Calculations on CsKPd2F6 (space group Fm-3m) with r²SCAN+rVV10 yield a maximum local magnetic moment of 1.22 Bohr magnetons, a μ_0M of 0.00 T and an energy change from FM to the most stable non-FM ordering of -382 meV per magnetic atom.